crystal & symmetry & functional & effective density of states in the valence band at 300 K [per cm³] & energy offset ΔE to the next same-spin valence band [eV] & energy spacing ΔE between the α- and β-spin valence-band tops [eV] \\
\hline
triclinic V$_{4}$O$_{3}$F$_{9}$ & P1, no. 1 & r2SCAN+U & 3.5e+20 & 0.08 & 0.09 \\
rhombohedral Cs$_{2}$Cu$_{3}$HfF$_{12}$ & R$\bar{3}$m, no. 166 & DFT (r2SCAN) & 6.2e+20 & 0.02 & 0.03 \\